Simulation summary

r²SCAN predicts that Pt$_{2}$AuZn (R-3m) has an energy above hull of 61 meV/atom, a cohesive energy of 4.34 eV/atom, a states at Fermi level of 0.43 per eV per atom, an unenhanced Sommerfeld coefficient of 4.04 mJ/(mol K²), a density of 17.58 g/cm³ and a formation energy with spin-orbit coupling of -0.257 eV/atom.

r²SCAN gives La3Zn2Al7 (R-3m) an energy above hull of 29 meV/atom, a cohesive energy of 3.80 eV/atom, a states at Fermi level of 0.27 per eV per atom, an unenhanced Sommerfeld coefficient of 7.6 mJ/(mol K²) and a density of 4.94 g/cm³.

r²SCAN gives Mg$_{3}$ZrPd$_{12}$ (P4/mmm) an energy above hull of 12 meV/atom, a cohesive energy of 4.32 eV/atom, a states at Fermi level of 0.81 per eV per atom, an unenhanced Sommerfeld coefficient of 30.6 mJ/(mol K²) and a density of 9.70 g/cm³.

r²SCAN gives MoRhP$_{2}$ (P6$_{3}$/mmc) an energy above hull of 70 meV/atom, a cohesive energy of 5.14 eV/atom, a states at Fermi level of 0.42 per eV per atom, an unenhanced Sommerfeld coefficient of 3.96 mJ/(mol K²) and a density of 7.49 g/cm³.